orthorhombic CuSbSe2 (copper antimony diselenide) in Cmc2_1 | optB86b-vdW | total magnetic moment per formula unit 0.00 μB
orthorhombic CaIrSn2 in Cmcm | r²SCAN | net magnetic moment 0.00 μB per formula unit
SrNb2O6 in Amm2 | r2SCAN+U | total magnetic moment 0.00 μB/formula unit
Ca6PbO8 in Fm-3m | HSE | total magnetic moment 0.00 μB/formula unit
InSiAs in Imm2 | r2SCAN+rVV10 | total spin moment 0.00 μB per formula unit
monoclinic CuMnIrO6 in C2/c | r2SCAN+U | total magnetic moment 0.00 μB per formula unit
trigonal Rh2InSn2 in P-3m1 | r²SCAN | total magnetic moment 0.00 μB per formula unit
orthorhombic CrIr2Rh in Ama2 | r2SCAN+rVV10 (remark: other calculations of this phase find no net moment) | total magnetic moment 1.26 μB per formula unit